| crystal | space group | theory | result |
|---|---|---|---|
| C17H15BrO | C2 | r2SCAN+rVV10 | energy above the convex hull 193 meV/atom; cohesive energy 5.05 eV per atom; volumetric mass density 1.58 g cm⁻³ |
| FrZnCmSe3 | Cmcm | r2SCAN+rVV10 | energy above the convex hull 0.0 meV/atom; volumetric mass density 6.84 g cm⁻³; M_tot 0.00 μB per formula unit; E_form (SOC) -1.557 eV per atom |
| KSrCuH4 (potassium strontium copper hydride) | P2_1/m | DFT (r2SCAN) | energy above the convex hull 0.0 meV/atom; cohesive energy 2.69 eV per atom; volumetric mass density 2.84 g cm⁻³ |
| Lu2MnTiO6 (lutetium manganese titanium oxide) | P2_1/c | r2SCAN+U | energy above the convex hull 16 meV/atom; volumetric mass density 7.99 g cm⁻³ |